{"formula": "La3MnAl3Ge2", "sg": "P-62m", "xc": "r²SCAN", "total magnetic moment [μB per formula unit]": 0.00}
{"formula": "FO6U3", "sg": "P21/m", "xc": "r²SCAN", "net magnetic moment [μB per formula unit]": 5.0}
{"formula": "Mn4NO", "sg": "I41md", "xc": "r²SCAN", "remark": "not the ground state; doubtful: it relaxed to a cell whose proportions differ from the given one's by over 8%", "magnetic moment [μB/formula unit]": 14.80}
{"formula": "BeNOSc", "sg": "Pca21", "xc": "r2SCANh", "total magnetic moment [μB per formula unit]": 0.00}
{"formula": "lutetium iron boride (LuFeB4)", "sg": "Pbam", "xc": "r²SCAN", "remark": "the magnetic order is undecided", "magnetic moment [μB per formula unit]": 0.00}
{"formula": "AsNaO5Ti", "sg": "Cc", "xc": "r²SCAN", "total spin moment per formula unit [μB]": 0.00}
{"formula": "calcium iron iridium germanide (Ca2FeIr4Ge3)", "sg": "P-4m2", "xc": "PBEsol+SOC", "remark": "other calculations of this phase find no net moment", "total spin moment [μB/formula unit]": 3.13}
{"formula": "potassium sodium copper phosphide (KNa2Cu3P2)", "sg": "R-3m", "xc": "r²SCAN", "net moment [μB/formula unit]": 0.00}
{"formula": "half-Heusler PtSnU", "xc": "GGA-PBEsol", "remark": "other calculations of this phase find no net moment", "total spin moment per formula unit [μB]": 2.00}
{"formula": "rhenium boride (Re3B2)", "sg": "P-3m1", "xc": "r2SCAN+rVV10", "magnetic moment [μB per formula unit]": 0.00}
{"formula": "calcium lanthanum nickel nitride (Ca2La4Ni3N6)", "sg": "Immm", "xc": "r²SCAN", "remark": "the magnetic order is undecided", "magnetic moment per formula unit [μB]": 0.00}
{"formula": "La(OH)3·H2O", "sg": "Cm", "xc": "r2SCAN+rVV10", "net magnetic moment [μB per formula unit]": 0.00}
{"formula": "scandium niobium vanadium silicide (Sc2NbVSi2)", "sg": "P-4m2", "xc": "HSE06", "remark": "doubtful; another spin order may be lower", "net magnetic moment [μB per formula unit]": 1.71}
{"formula": "Cl3FeOZn", "sg": "P-4m2", "xc": "r2SCAN+U+rVV10", "total magnetic moment [μB/formula unit]": 0.00}
{"formula": "MnFe5PtCo", "sg": "Amm2", "xc": "TASK", "remark": "another spin order may be lower", "total spin moment [μB per formula unit]": 20.07}
{"formula": "mercury tin selenide (HgSnSe)", "sg": "C2/m", "xc": "r²SCAN", "total spin moment [μB per formula unit]": 0.00}